First-principles data

Compound	Method	Inverse absorption coefficient α⁻¹ at 30.4 nm from time-dependent density functional theory [nm]	Inverse absorption coefficient α⁻¹ at 58.4 nm from time-dependent density functional theory [nm]	30.4 nm reflectivity calculated with time-dependent DFT [%]	58.4 nm reflectivity calculated with time-dependent DFT [%]	α⁻¹(30.4 nm)/α⁻¹(58.4 nm)
B3 beryllium sulfide	r2SCAN	265.6	11.1	0.37	22.3	23.9